Calculated properties

Be3Fe2Hf (No. 191) by r2SCAN meta-GGA -> conventional cell volume (Z = 1) 69.78 Å³